crystal, space group, theory, result
PtCrHfO6, P42nm, DFT (r2SCAN), unit cell volume (18 atoms) 197.6 Å³
barium thallium tungsten oxide BaTl2W2O8, R-3m, SG4, "cell volume V (hexagonal axes, Z = 3) 704.5 Å³; volume per atom 18.06 Å³"
C15 LaRu2, Fd-3m, revPBE+D3, conventional cell volume (24 atoms) 438.0 Å³; volume per atom 18.25 Å³
SrBiFeTiO6, R3, r²SCAN+U, "unit cell volume (hexagonal axes, 30 atoms) 372.0 Å³"